Ca$_{2}$PdCu$_{2}$ (Immm) by r2SCAN → E$_{hull}$ 34 meV/atom, E$_{coh}$ 3.55 eV atom⁻¹, N(E$_{F}$) 0.43 per eV per atom, γ$_{bare}$ 5.05 mJ/(mol K²), theoretical density 5.20 g/cm³
PdPt$_{3}$Se$_{8}$ (R$\bar{3}$m) by r2SCAN+rVV10 → E$_{hull}$ 18 meV/atom, E$_{coh}$ 4.10 eV atom⁻¹, N(E$_{F}$) 0.06 per eV per atom, γ$_{bare}$ 1.8 mJ/(mol K²), theoretical density 8.12 g/cm³, formation enthalpy with spin-orbit coupling -0.389 eV atom⁻¹
CuZn$_{2}$Al (Pmmn) by r2SCAN → E$_{hull}$ 63 meV/atom, E$_{coh}$ 2.67 eV atom⁻¹, N(E$_{F}$) 0.19 per eV per atom, γ$_{bare}$ 1.80 mJ/(mol K²), theoretical density 6.76 g/cm³
YRh$_{3}$Ge$_{2}$ (P6/mmm) by r2SCAN → E$_{hull}$ 25 meV/atom, E$_{coh}$ 5.56 eV atom⁻¹, N(E$_{F}$) 0.25 per eV per atom, γ$_{bare}$ 3.60 mJ/(mol K²), theoretical density 8.95 g/cm³
CsBa2Mn2H11 (I4/mmm) by r2SCAN → E$_{hull}$ 35 meV/atom, E$_{coh}$ 2.62 eV atom⁻¹, N(E$_{F}$) 0.09 per eV per atom, γ$_{bare}$ 3.5 mJ/(mol K²), theoretical density 3.46 g/cm³
YMg3Pt2 (C2/m) by r2SCAN → E$_{hull}$ 74 meV/atom, E$_{coh}$ 4.24 eV atom⁻¹, N(E$_{F}$) 0.44 per eV per atom, γ$_{bare}$ 6.18 mJ/(mol K²), theoretical density 7.42 g/cm³, formation enthalpy with spin-orbit coupling -0.781 eV atom⁻¹
Mn3V(PO4)6 (R3) by r2SCAN+U → E$_{hull}$ 56 meV/atom, N(E$_{F}$) 0.39 per eV per atom, γ$_{bare}$ 30.9 mJ/(mol K²), theoretical density 3.19 g/cm³
Cr2P (Pnma) by r2SCAN → E$_{hull}$ 22 meV/atom, E$_{coh}$ 3.84 eV atom⁻¹, N(E$_{F}$) 0.65 per eV per atom, γ$_{bare}$ 4.62 mJ/(mol K²), theoretical density 5.84 g/cm³
K3Pb2CeSe6 (C2/m) by r2SCAN+rVV10 → E$_{hull}$ 29 meV/atom, E$_{coh}$ 3.72 eV atom⁻¹, N(E$_{F}$) 0.57 per eV per atom, γ$_{bare}$ 16.0 mJ/(mol K²), theoretical density 5.22 g/cm³, formation enthalpy with spin-orbit coupling -1.226 eV atom⁻¹
Ca3Zn2Sn7 (P2/m) by r2SCAN → E$_{hull}$ 121 meV/atom, E$_{coh}$ 2.98 eV atom⁻¹, N(E$_{F}$) 0.35 per eV per atom, γ$_{bare}$ 10.0 mJ/(mol K²), theoretical density 5.68 g/cm³, formation enthalpy with spin-orbit coupling -0.311 eV atom⁻¹
La$_{2}$Ni$_{4}$Ga$_{3}$Al (P$\bar{4}$m2) by r2SCAN → E$_{hull}$ 50 meV/atom, E$_{coh}$ 4.42 eV atom⁻¹, N(E$_{F}$) 0.73 per eV per atom, γ$_{bare}$ 17.1 mJ/(mol K²), theoretical density 7.16 g/cm³
VPt$_{9}$Sn$_{2}$ (P4/mmm) by r2SCAN → E$_{hull}$ 4 meV/atom, E$_{coh}$ 5.63 eV atom⁻¹, N(E$_{F}$) 0.43 per eV per atom, γ$_{bare}$ 12.2 mJ/(mol K²), theoretical density 17.89 g/cm³, formation enthalpy with spin-orbit coupling -0.401 eV atom⁻¹
SrAg$_{2}$Ga$_{2}$ (I4/mmm) by r2SCAN → E$_{hull}$ 96 meV/atom, E$_{coh}$ 2.91 eV atom⁻¹, N(E$_{F}$) 0.46 per eV per atom, γ$_{bare}$ 5.40 mJ/(mol K²), theoretical density 6.62 g/cm³
Ca6Au2In (Immm) by r2SCAN → E$_{hull}$ 32 meV/atom, E$_{coh}$ 2.99 eV atom⁻¹, N(E$_{F}$) 0.64 per eV per atom, γ$_{bare}$ 13.50 mJ/(mol K²), theoretical density 4.50 g/cm³, formation enthalpy with spin-orbit coupling -0.580 eV atom⁻¹
ScHf$_{4}$N$_{5}$ (I4/m) by r2SCAN → E$_{hull}$ 10 meV/atom, E$_{coh}$ 7.33 eV atom⁻¹, N(E$_{F}$) 0.27 per eV per atom, γ$_{bare}$ 6.5 mJ/(mol K²), theoretical density 11.95 g/cm³, formation enthalpy with spin-orbit coupling -1.980 eV atom⁻¹
BaPd$_{2}$SnBi (P2$_{1}$/m) by r2SCAN+rVV10 → E$_{hull}$ 33 meV/atom, E$_{coh}$ 4.17 eV atom⁻¹, N(E$_{F}$) 0.41 per eV per atom, γ$_{bare}$ 4.80 mJ/(mol K²), theoretical density 8.97 g/cm³, formation enthalpy with spin-orbit coupling -0.733 eV atom⁻¹
LaNiAu (C2/m) by r2SCAN → E$_{hull}$ 63 meV/atom, E$_{coh}$ 4.57 eV atom⁻¹, N(E$_{F}$) 0.65 per eV per atom, γ$_{bare}$ 4.62 mJ/(mol K²), theoretical density 9.85 g/cm³, formation enthalpy with spin-orbit coupling -0.582 eV atom⁻¹
TiPd$_{5}$Sn (P4/mmm) by r2SCAN → E$_{hull}$ 27 meV/atom, E$_{coh}$ 4.64 eV atom⁻¹, N(E$_{F}$) 0.22 per eV per atom, γ$_{bare}$ 3.57 mJ/(mol K²), theoretical density 9.99 g/cm³, formation enthalpy with spin-orbit coupling -0.571 eV atom⁻¹
RhAu$_{5}$ (Cm) by r2SCAN → E$_{hull}$ 89 meV/atom, E$_{coh}$ 3.67 eV atom⁻¹, N(E$_{F}$) 0.44 per eV per atom, γ$_{bare}$ 6.24 mJ/(mol K²), theoretical density 17.74 g/cm³, formation enthalpy with spin-orbit coupling 0.079 eV atom⁻¹
Ba$_{2}$SrYO$_{4}$ (P2/m) by r2SCAN → E$_{hull}$ 78 meV/atom, E$_{coh}$ 5.60 eV atom⁻¹, N(E$_{F}$) 0.22 per eV per atom, γ$_{bare}$ 4.24 mJ/(mol K²), theoretical density 6.01 g/cm³
Ta$_{4}$ZnSi (P4/mcc) by r2SCAN → E$_{hull}$ 30 meV/atom, E$_{coh}$ 6.67 eV atom⁻¹, N(E$_{F}$) 0.56 per eV per atom, γ$_{bare}$ 7.92 mJ/(mol K²), theoretical density 13.94 g/cm³, formation enthalpy with spin-orbit coupling -0.348 eV atom⁻¹
CaScRh (P4/nmm) by r2SCAN → E$_{hull}$ 115 meV/atom, E$_{coh}$ 4.45 eV atom⁻¹, N(E$_{F}$) 0.45 per eV per atom, γ$_{bare}$ 3.18 mJ/(mol K²), theoretical density 4.40 g/cm³
V$_{2}$Co$_{9}$Al (P4/mmm) by r2SCAN → E$_{hull}$ 102 meV/atom, E$_{coh}$ 4.69 eV atom⁻¹, N(E$_{F}$) 0.86 per eV per atom, γ$_{bare}$ 24.5 mJ/(mol K²), theoretical density 8.29 g/cm³
Y$_{4}$CoAg (F$\bar{4}$3m) by r2SCAN → E$_{hull}$ 21 meV/atom, E$_{coh}$ 4.14 eV atom⁻¹, N(E$_{F}$) 1.04 per eV per atom, γ$_{bare}$ 14.70 mJ/(mol K²), theoretical density 5.86 g/cm³